Computed values

WMo2Si6 (Fmmm), (001) surface, 13.6 Å film by hybrid DFT (HSE06) -> calculated band-gap energy 0.00 eV
GeMnTi6 (P-4, tetragonal) by DFT (r2SCAN) -> calculated band-gap energy 0.00 eV
Bi2Br2Cd3 (P-1, triclinic) by r²SCAN+rVV10 -> calculated band-gap energy 0.59 eV
Cu3S3Tl (Pm-3n, cubic) by DFT (r2SCAN) -> calculated band-gap energy 0.00 eV
Al2Si2O7 (C2/c) by r²SCAN+U -> calculated band-gap energy 6.07 eV
C14H20CuF12N2O2 (P2/c, monoclinic) by r²SCAN+D3(BJ) -> calculated band-gap energy 1.67 eV
Cd3Hg2SeTe4 (R3m, rhombohedral), -2.4% biaxial strain in the (10-10) plane, other dimensions held by HISS -> calculated band-gap energy 1.03 eV
Cu2FeGa4 (I4/mmm, tetragonal), -2% biaxial strain in the (100) plane by hybrid DFT (HSE06) -> calculated band-gap energy 0.00 eV